Computed values

formula, symmetry, functional, refractive index at long wavelengths, electronic permittivity, refractive index at 589 nm, birefringence at long wavelengths, birefringence at 589 nm, Abbe number
PbTcO4F, C2/m, r²SCAN+rVV10 shifted to the HSE06 gap, 1.99, 3.98, 2.08, 0.047, 0.061, 15